{"compound": "MnInAlS4", "space_group": "I-4", "method": "HSE06, on the structure from r2SCAN, of the electrons alone, at long wavelengths", "double refraction": 0.021, "RI": 2.208}
{"compound": "ZrWO5", "space_group": "P4/n", "method": "r2SCAN+U, of the electrons alone, at long wavelengths", "double refraction": 0.220, "RI": 2.136}
{"compound": "Zn2SnS4", "space_group": "I-42m", "method": "r2SCANh, of the electrons alone, at long wavelengths", "double refraction": 0.057, "RI": 2.311}